Calculated properties

Calculations on Li2MnTi2S6 (#12) with r2SCAN yield an energy above hull of 12 meV/atom, a cohesive energy of 4.49 eV/atom and a density of 3.01 g/cm³. With r2SCAN+rVV10, we obtain for KHS4 (P-1) an energy above hull of 82 meV/atom, a cohesive energy of 2.98 eV/atom and a density of 1.85 g/cm³. Calculations on AgSbSe2 (#15) with r2SCAN yield an energy above hull of 30 meV/atom, a cohesive energy of 2.83 eV/atom, a density of 6.49 g/cm³ and a formation energy with spin-orbit coupling of -0.205 eV/atom. As measured, AgSbSe2 (Fm-3m) has a formation enthalpy of -91 kJ/mol (298 K, EMF). As measured, AgSbSe2 (halite, Fm-3m) has a density of 6.6 g/cm³. With r2SCAN, we obtain for K3Ta3O6(BO3)2 (P-62m) an energy above hull of 0.0 meV/atom, a cohesive energy of 6.51 eV/atom, a density of 5.54 g/cm³ and a formation energy with spin-orbit coupling of -2.866 eV/atom. Experimentally, it has a density of 5.61 g/cm³ (single crystal, measured density). Calculations on K2NaDyF6 (#87) with r2SCAN (remark: 4f levels left out) yield an energy above hull of 36 meV/atom and a density of 3.85 g/cm³. Calculations on Li2BaSiSe4 (#121) with r2SCAN+rVV10 yield an energy above hull of 0.0 meV/atom, a cohesive energy of 4.06 eV/atom and a density of 4.14 g/cm³. As measured, Li2BaSiSe4 (I-42m) has a density of 4.16 g/cm³ (tetragonal, calculated from X-ray cell). Calculations on Cs2HgIBr3 (#11) with r2SCAN+rVV10 yield an energy above hull of 6 meV/atom, a cohesive energy of 2.55 eV/atom, a density of 4.84 g/cm³ and a formation energy with spin-orbit coupling of -1.379 eV/atom. Calculations on RaAc2ZnS5 (#140) with r2SCAN+rVV10 yield an energy above hull of 0.0 meV/atom, a cohesive energy of 5.14 eV/atom, a density of 6.44 g/cm³ and a formation energy with spin-orbit coupling of -2.202 eV/atom. With r2SCAN+rVV10, we obtain for Ca2AuP (#166) an energy above hull of 109 meV/atom, a cohesive energy of 3.95 eV/atom, a density of 4.90 g/cm³ and a formation energy with spin-orbit coupling of -0.979 eV/atom. Calculations on SrIrSbO6 (#163) with r2SCAN yield an energy above hull of 34 meV/atom, a cohesive energy of 4.88 eV/atom, a density of 6.40 g/cm³ and a formation energy with spin-orbit coupling of -1.717 eV/atom. With r2SCAN+U+rVV10, we obtain for Fr2NaMoBr6 (Fm-3m) an energy above hull of 0.0 meV/atom, a density of 5.22 g/cm³ and a formation energy with spin-orbit coupling of -1.572 eV/atom. Calculations on LaPtO3 (#57) with r2SCAN yield an energy above hull of 54 meV/atom, a cohesive energy of 5.81 eV/atom, a density of 8.47 g/cm³ and a formation energy with spin-orbit coupling of -2.198 eV/atom. With r2SCAN, we obtain for Sr2CuO2(CO3) (I4/m) an energy above hull of 23 meV/atom, a cohesive energy of 5.46 eV/atom and a density of 4.81 g/cm³. Calculations on Li3AlSiO5 (#33) with r2SCAN yield an energy above hull of 0.0 meV/atom, a cohesive energy of 5.56 eV/atom and a density of 2.63 g/cm³. With r2SCAN+rVV10, we obtain for Ag3Pb2PaSe6 (#12) an energy above hull of 5 meV/atom, a cohesive energy of 3.94 eV/atom, a density of 8.05 g/cm³ and a formation energy with spin-orbit coupling of -0.677 eV/atom. With r2SCAN+rVV10, we obtain for C6H8AgIN2 (#2) an energy above hull of 175 meV/atom, a cohesive energy of 4.49 eV/atom, a density of 2.76 g/cm³ and a formation energy with spin-orbit coupling of -0.089 eV/atom. Calculations on NaCuIn2Te4 (I-4) with r2SCAN+rVV10 yield an energy above hull of 49 meV/atom, a cohesive energy of 3.05 eV/atom, a density of 5.14 g/cm³ and a formation energy with spin-orbit coupling of -0.477 eV/atom. With r2SCAN+U, we obtain for pyroxene NaGe2VO6 an energy above hull of 0.0 meV/atom and a density of 4.52 g/cm³. With r2SCAN+rVV10, we obtain for Ta3Br7 (#64) an energy above hull of 0.0 meV/atom, a cohesive energy of 4.56 eV/atom, a density of 6.76 g/cm³ and a formation energy with spin-orbit coupling of -1.016 eV/atom. With r2SCAN+U, we obtain for CuCr2(P2O7)2 (#14) an energy above hull of 0.0 meV/atom and a density of 3.29 g/cm³. Calculations on Cs2LaGdS4 (#164) with r2SCAN+rVV10 yield an energy above hull of 9 meV/atom, a cohesive energy of 4.96 eV/atom and a density of 4.66 g/cm³. With r2SCAN, we obtain for K2Np3VO12 (#12) an energy above hull of 104 meV/atom, a cohesive energy of 5.77 eV/atom, a density of 5.58 g/cm³ and a formation energy with spin-orbit coupling of -2.843 eV/atom. With r2SCAN, we obtain for Pu(OH)2Cl (#11) an energy above hull of 0.0 meV/atom, a cohesive energy of 4.62 eV/atom, a density of 6.86 g/cm³ and a formation energy with spin-orbit coupling of -2.119 eV/atom. Calculations on NiBSe3 (#12) with r2SCAN+rVV10 yield an energy above hull of 27 meV/atom, a cohesive energy of 4.14 eV/atom and a density of 5.65 g/cm³. Calculations on Fr2PuF6 (#164) with r2SCAN yield an energy above hull of 0.0 meV/atom, a density of 6.80 g/cm³ and a formation energy with spin-orbit coupling of -3.523 eV/atom. Calculations on LiGd(CO3)2 (#15) with r2SCAN yield an energy above hull of 0.0 meV/atom, a cohesive energy of 6.08 eV/atom and a density of 4.50 g/cm³. With r2SCAN, we obtain for Tl2PdF8 (C2/m) an energy above hull of 30 meV/atom, a cohesive energy of 3.20 eV/atom, a density of 7.06 g/cm³ and a formation energy with spin-orbit coupling of -1.790 eV/atom. Calculations on ErAcNpO6 (#163) with r2SCAN (remark: 4f levels left out) yield an energy above hull of 0.0 meV/atom, a density of 8.16 g/cm³ and a net moment without 4f moments of 1 μB per formula unit. Calculations on Ni2Ge(BO3)2 (#148) with r2SCAN+U+rVV10 yield an energy above hull of 237 meV/atom and a density of 4.59 g/cm³. Calculations on Ba3YAl2O8 (P2/c) with r2SCAN yield an energy above hull of 64 meV/atom, a cohesive energy of 6.02 eV/atom and a density of 5.10 g/cm³. Calculations on ordered Cs0.6Rb0.4H (#12) with r2SCAN+rVV10 yield an energy above hull of 66 meV/atom, a cohesive energy of 1.79 eV/atom and a density of 3.26 g/cm³. Calculations on CsRbRe2O8 (#166) with r2SCAN yield an energy above hull of 26 meV/atom, a cohesive energy of 5.30 eV/atom, a density of 4.93 g/cm³ and a formation energy with spin-orbit coupling of -2.016 eV/atom.